[r2SCAN+rVV10 with HSE06 band edges] CaHBr(001)/Cu2ZnSnS4(001) interface, coincidence cell 2: valence offset (film less substrate) = -2.26 eV, conduction offset (film less substrate) = 1.56 eV